First-principles data

compound  space group  case  method  result
InCuPd₂  #187  -  r²SCAN  bulk resistivity × MFP, basal plane 10.78 10⁻¹⁶ Ω m²; ρλ product along [001] 12.97 10⁻¹⁶ Ω m²
gamma-titanium aluminide  -  biaxially strained by +3% in the (001) plane  GGA-PBE  bulk resistivity × MFP, basal plane 8.345 10⁻¹⁶ Ω m²; ρλ product along [001] 11.04 10⁻¹⁶ Ω m²; E_strain 14.14 meV atom⁻¹; average in-plane stress (tensile positive) 4.151 GPa
NbSiC₂  #115  -  r²SCAN  bulk resistivity × MFP, basal plane 8.891 10⁻¹⁶ Ω m²; ρλ product along [001] 12.90 10⁻¹⁶ Ω m²
W₂NbCN₂  #187  -  GGA-PBEsol  bulk resistivity × MFP, basal plane 12.12 10⁻¹⁶ Ω m²; ρλ product along [001] 12.97 10⁻¹⁶ Ω m²; VRH Poisson's ratio 0.232; aggregate compressional wave velocity VP 7.329 km/s; polycrystalline shear wave velocity 4.331 km/s; θD^el 656.5 K
3R-calcium disilicide  -  -  optB88-vdW  bulk resistivity × MFP, basal plane 60.14 10⁻¹⁶ Ω m²; ρλ product along [001] 40.36 10⁻¹⁶ Ω m²
B2 CoAl  Pm-3m  +2.25% biaxial strain in the (111) plane, other dimensions held  GGA-PBEsol  bulk resistivity × MFP, basal plane 16.96 10⁻¹⁶ Ω m²; ρλ product along [001] 17.02 10⁻¹⁶ Ω m²; E_strain 16.44 meV atom⁻¹; average in-plane stress (tensile positive) 9.809 GPa
cubic zirconium nitride  -  biaxially strained by +2.4% in the (001) plane  r²SCAN  bulk resistivity × MFP, basal plane 7.114 10⁻¹⁶ Ω m²; ρλ product along [001] 6.633 10⁻¹⁶ Ω m²; E_strain 24.23 meV atom⁻¹; average in-plane stress (tensile positive) 12.46 GPa